Q: What does PET-OMat-S+D3(BJ) (machine-learned potential) give for an ultrathin sheet of Sb<sub>2</sub>Te<sub>3</sub> (Pnma, orthorhombic) (N = 2 layers)?
A: The energy of cleavage is 0.5 J m-2.

Task: estimate the PBE+D3(BJ) result for a sheet of Zn2PI (R3m) (2 layers).
Answer: energy of cleavage 0.3 J m-2

Q: What does LDA give for an ultrathin sheet of GeSSe (P3m1, trigonal) (N = 4 layers)?
A: The energy of cleavage is 0.2 J m-2.

Q: What does LDA give for an ultrathin sheet of BN (Fmm2, orthorhombic) (N = 4 layers) (remark: doubtful: this method may have relaxed the cell to another structure than the given one)?
A: The energy of cleavage is 0.2 J m-2.